Simulation summary

GaInSSe, ultrathin sheet, -1% biaxial strain in its plane
functional: HSE06@PBE
computed band gap: 2.18 eV

tetragonal TiTa4MoSn2 intermetallic (P-4m2, tetragonal)
functional: r²SCAN+rVV10
density: 12.83 g/cm³
cohesive energy: 6.55 eV/atom
states at Fermi level: 1.08 per eV per atom

RbKCu2H4 (C2), temperature: 600, bands: hse06, doping: 21
functional: Boltzmann transport at a constant relaxation time (r²SCAN's bands fitted to HSE06's, with spin-orbit coupling)
Seebeck coefficient with 10²¹ electrons per cm³ at 600 K from the bands alone: -43 μV/K
conductivity mass with 10²¹ electrons per cm³ at 600 K: 0.54 mₑ
complexity factor with 10²¹ electrons per cm³ at 600 K: 1.6
peak power factor with electrons at 600 K for 10 fs: 16.9 μW/(cm K²)
peak power factor with electrons at 600 K for 10 fs along the best axis: 26.6 μW/(cm K²)
ratio of the best axis's peak power factor with electrons at 600 K to the worst axis's at that doping: 2.7

cubic strontium ytterbium sulfide Sr3YbS4 (Pm-3m, cubic)
functional: hybrid DFT (HSE06)
computed band gap: 1.82 eV

MgIn2Se4 (R-3m), sheet, 2 layers
functional: CHGNet 0.3.0+D3(BJ) (machine-learned potential)
cleavage energy: 0.36 J/m2

rhombohedral NaNCSe (R3m, rhombohedral)
functional: PET-OMAD-S (machine-learned potential)
lowest optical phonon at the zone centre (negative if imaginary): 51.19 cm⁻¹

tetragonal lithium zinc thiophosphate (LiZnPS4) (I-4, tetragonal)
functional: r²SCAN, averaged at 300 K
mean hole mass: 1.10 mₑ

cubic HfMnNi2 intermetallic (Fm-3m, cubic)
functional: DFT (r2SCAN)
largest atomic moment: 3.94 μB
magnetisation: 1.01 T
size of the spin polarisation at Fermi level: 13 %
lead of parallel spins over the best other order: 21 meV per magnetic atom

ZrNiSi2 (Pmn21), +1.6% biaxial strain in the (001) plane
functional: MACE-MPA-0 (machine-learned potential)
energy relative to the unstrained cell: 5.752 meV/atom
mean in-plane stress, positive in tension: 3.984 GPa

orthorhombic BeNaBN2 (Ima2, orthorhombic)
functional: DFT (r2SCAN)
remark: without LO-TO splitting
top optical phonon: 1326 cm-1

orthorhombic magnesium nickel antimonide MgNiSb (Pnma, orthorhombic), wavelength: 633, thickness: 10
functional: PBEsol, from the optical spectrum
plasma energy of the free electrons: 4.11 eV

orthorhombic ZnCsPSe4 (I222, orthorhombic)
functional: r²SCAN+rVV10
energy of formation: -0.69 eV/atom

tetragonal Al2Cs2SiAs4 (P4_2/mcm, tetragonal)
functional: r²SCAN+rVV10
bulk modulus: 29 GPa

LiFe2OsO6 (R3)
functional: hybrid DFT (HSE06)
computed band gap: 2.17 eV

cubic lutetium indium carbide Lu3InC (Pm-3m, cubic)
functional: PET-OMAD-S (machine-learned potential)
volume: 21.1 Å³/atom

rock-salt hafnium(III) nitride (Fm-3m, cubic), +3% biaxial strain in the (001) plane, other dimensions held
functional: SevenNet-0 (machine-learned potential)
lowest optical phonon at the zone centre (negative if imaginary): 285.9 cm⁻¹

monoclinic VCo3Ni intermetallic (Cm, monoclinic)
functional: DFT (r2SCAN)
volume: 11.1 Å³/atom

orthorhombic cadmium zinc telluride Cd4ZnTe5 (Imm2, orthorhombic), -3% biaxial strain in the (001) plane, other dimensions held
functional: HSE06@PBE
computed smallest direct gap: 1.615 eV
expt.: Cd0.8Zn0.2Te (alloy, F-43m): optical gap 1.57 eV (300 K, transmission cut-on energy, optical transmission)

monoclinic Al2Ga3N2P3 (Cm, monoclinic)
functional: DFT (PBE)
computed gap between filled and empty levels: 0.000 eV

rhombohedral beryllium tungsten nitride BeWN2 (R3m, rhombohedral)
functional: DFT (r2SCAN)
mean electron mass: 0.91 m_e

rhombohedral Zr2CN (R3m, rhombohedral)
functional: PET-OMat-S (machine-learned potential)
volume: 15.9 Å³/atom

cubic radium vanadium tungsten oxide Ra2VWO6 (Fm-3m, cubic)
functional: r²SCAN+U
net moment: 0.00 μB/atom

cubic potassium cobalt chloride K2CoCl6 (Fm-3m, cubic)
functional: r²SCAN+U+rVV10
net moment: 0.00 μB/atom

orthorhombic indium aluminum antimonide In2AlSb3 (Imm2, orthorhombic), on the lattice of Ga2AlSb3
functional: DFT (r2SCAN)
remark: without LO-TO splitting
top optical phonon: 356 cm-1